DFT results

## TiNb2Fe2Co2Zn (space group P-4m2, #115)
DFT (r2SCAN) results
rigidity modulus: 84 GPa
Young's modulus (Y): 215 GPa

## Ag2Au8In (space group C2/m, #12)
DFT (r2SCAN) results
rigidity modulus: 21.9 GPa
Young's modulus (Y): 61.9 GPa
negative ratio of transverse to axial strain: 0.42
density: 15.4 g/cm3
bulk modulus: 123 GPa
universal elastic anisotropy index: 1.5

## CaRh3GaGe (space group P-6m2)
DFT (r2SCAN) results
rigidity modulus: 74.0 GPa
Young's modulus (Y): 190 GPa
negative ratio of transverse to axial strain: 0.28
density: 7.95 g/cm3
bulk modulus: 142 GPa
universal elastic anisotropy index: 0.16

## L21 TbCu2In
r2SCAN+rVV10 results
rigidity modulus: 47 GPa
Young's modulus (Y): 122 GPa

## neodymium orthoantimonate (space group P21/c, #14)
DFT (r2SCAN) results
rigidity modulus: 37.9 GPa
Young's modulus (Y): 105 GPa
negative ratio of transverse to axial strain: 0.39
density: 6.85 g/cm3
bulk modulus: 154 GPa
universal elastic anisotropy index: 36

## TiWRh6 (space group P4/mmm, #123)
DFT (r2SCAN) results
rigidity modulus: 169 GPa
Young's modulus (Y): 423 GPa
negative ratio of transverse to axial strain: 0.25
density: 12.6 g/cm3
bulk modulus: 283 GPa
universal elastic anisotropy index: 0.34

## ScNi5 (space group P6/mmm)
DFT (r2SCAN) results
rigidity modulus: 85.6 GPa
Young's modulus (Y): 221 GPa
negative ratio of transverse to axial strain: 0.29
density: 7.50 g/cm3
bulk modulus: 177 GPa
universal elastic anisotropy index: 0.15

## CaMg8 (space group I4/mmm, #139)
DFT (r2SCAN) results
rigidity modulus: 15 GPa
Young's modulus (Y): 40 GPa

## Y(NO3)3 (space group P21/c)
DFT (r2SCAN) results
rigidity modulus: 13 GPa
Young's modulus (Y): 32 GPa

## La2AgGa (space group P4/mmm, #123)
DFT (r2SCAN) results
rigidity modulus: 18.9 GPa
Young's modulus (Y): 50.8 GPa
negative ratio of transverse to axial strain: 0.34
density: 6.88 g/cm3
bulk modulus: 53.7 GPa
universal elastic anisotropy index: 0.96

## GeClF2 (space group I4/mcm)
r2SCAN+rVV10 results
rigidity modulus: 32 GPa
Young's modulus (Y): 76 GPa

## FeBe5 (space group F-43m)
DFT (r2SCAN) results
rigidity modulus: 127 GPa
Young's modulus (Y): 285 GPa
negative ratio of transverse to axial strain: 0.13
density: 3.31 g/cm3
bulk modulus: 127 GPa
universal elastic anisotropy index: 0.04
experiment: FeBe5 (phase not stated): density 3.289 g/cm³ (X-ray density)

## DMACuCl3 (space group P-1, #2)
r2SCAN+rVV10 results
rigidity modulus: 7.7 GPa
Young's modulus (Y): 19.7 GPa
negative ratio of transverse to axial strain: 0.28
density: 2.10 g/cm3
bulk modulus: 14.0 GPa
universal elastic anisotropy index: 1.4

## YScSi2 (space group Amm2, #38)
DFT (r2SCAN) results
rigidity modulus: 70.4 GPa
Young's modulus (Y): 171 GPa
negative ratio of transverse to axial strain: 0.21
density: 3.95 g/cm3
bulk modulus: 98.5 GPa
universal elastic anisotropy index: 0.44

## SrMgPtO4 (space group Pnma, #62)
DFT (r2SCAN) results
rigidity modulus: 62 GPa
Young's modulus (Y): 157 GPa

## BaRuV2O8 (space group C2/m, #12)
DFT (r2SCAN) results
rigidity modulus: 29.9 GPa
Young's modulus (Y): 76.0 GPa
negative ratio of transverse to axial strain: 0.27
density: 4.23 g/cm3
bulk modulus: 45.8 GPa
universal elastic anisotropy index: 1.2